DFT results

According to DFT (r2SCAN), BaSrZrO₄ (space group Cmcm, No. 63) has a magnetic moment per atom of 0.00 μB per atom.
At the N12 level, ZnGa₂Te₂Se₂ (space group C2, No. 5) (remark: doubtful) shows a CBM effective mass of 0.21 m_0.
According to DFT (r2SCAN), GaF₃ (space group Pm3̄m, No. 221) has a mean net atomic charge of Ga from Bader analysis of 2.27 e and a mean net atomic charge of F from Bader analysis of -0.76 e.
According to DFT (r2SCAN), Ba₃Au₄Ga₄ (space group Immm, No. 71) has a Ba 5d projected DOS at the Fermi level (states/eV per Ba atom) of 0.67, an Au 5d projected DOS at the Fermi level (states/eV per Au atom) of 0.096, a Ga 4s projected DOS at the Fermi level (states/eV per Ga atom) of 0.063 and a Ga 4p projected DOS at the Fermi level (states/eV per Ga atom) of 0.85.
At the hybrid DFT (HSE06) level, WCuAl (space group P3₁12, No. 151) shows a volume per atom of 14.4 Å3/atom.
According to DFT-PBEsol, Co substituting for Te (site 2 of 5) in Ga7Te10 (space group R32) (1 in 20) has a substitutional energy of 1.88 eV.
At the r²SCAN+rVV10 level, amorphous Hf-Ta-O (cation ratio Hf:Ta = 82:18) (remark: a learned potential made the glass) shows a density ρ of 9.225 g/cm³, a Young's modulus E of 136.854 GPa, a mean cationic coordination number ⟨CN⟩ of 6.343, a bond length averaged over all bonds of 2.087 Å and a formation energy of -3.579 eV/atom.
At the r²SCAN+rVV10 level, TlLuMnSe₃ (space group Cmcm, No. 63) shows a density of states effective mass for electrons of 3.4 m_0, an effective density of states in the conduction band at 300 K of 1.6e+20 per cm³, a gap to the next-higher conduction band in the same spin channel of 0.00 eV, a mh of 1.0 m_0, a valence-band density-of-states effective mass of 2.1 m_0 and a valence-band effective DOS at 300 K of 7.8e+19 per cm³.
According to DFT (r2SCAN), the interface between BeCu and β-Ga₂O₃(100) has an interface energy per unit area of -2.28 J/m2.
According to DFT (r2SCAN), Ca₃Pt₃Tl₂Pb (space group Amm2, No. 38) has a density of states at the Fermi energy including spin-orbit interaction of 0.43 per eV per atom.
At the r²SCAN+rVV10 level, NaBa2CeSe4 (space group P2/m) shows a density of states effective mass for electrons of 0.49 m_0, an effective density of states in the conduction band at 300 K of 8.5e+18 per cm³, a gap to the next-higher conduction band in the same spin channel of 0.47 eV, an energy separation to the opposite-spin conduction band minimum of 0.10 eV, a valence-band density-of-states effective mass of 18 m_0 and a valence-band effective DOS at 300 K of 2e+21 per cm³.
At the r²SCAN+rVV10 level, Al2Te5 (space group Cmc21) shows a CBM effective mass of 0.41 m_0.
According to DFT (r2SCAN), the (211) facet of Cu₂InO₄ (space group I4₁/a, No. 88) (terminated by O over O and InO, from the bulk band edges) has an E_vac − E_CBM of 5.42 eV.
According to r²SCAN+U, the (0001) surface of MnPtF6 (space group R-3) (ending in half a plane of Mn over 3 F, from the bulk band edges) has a surface ionization potential (IP) of 8.63 eV.
According to DFT (r2SCAN), NiInPaS₃ (space group Cmcm, No. 63) has an effective mass of holes in the a direction of 1.6 m_0, a b-axis hole mass mh,b of 5.2 m_0 and a hole effective mass along the c axis of 9.1 m_0.
At the r²SCAN+U level, Mg₃NiO₄ (space group Cmmm, No. 65) (T = 300 K) shows a lattice thermal conductivity κL of 33 W/m·K, a κL (isotopically pure) of 35 W/m·K, a lattice thermal conductivity including grain-boundary scattering (100 nm grains) of 16 W/m·K, a lattice contribution to the thermal diffusivity of 9.7 mm²/s, a ρc_v of 3.37 MJ/(m³ K) and a specific-heat-weighted anharmonic phonon linewidth in percent of frequency of 0.90.